Calculated properties

Formula & Symmetry & Method & Result \\
\hline
Ca₂AlMoO₆ (calcium aluminum molybdenum oxide) & P2₁/c & r²SCAN+U & E_hull 8 meV/atom; calculated density 4.55 g/cm³ \\
ScFe₂₂B₆ (scandium iron boride) & Fm3̄m & r²SCAN & principal component of the electric field gradient at the scandium site 0.00 ×10²¹ V/m²; principal component of the electric field gradient at the boron site 0.32 ×10²¹ V/m²; ηQ(B) 0.00; magnitude of e²qQ/h at the B site 0.317 MHz; highest NQR transition frequency for B 0.158 MHz \\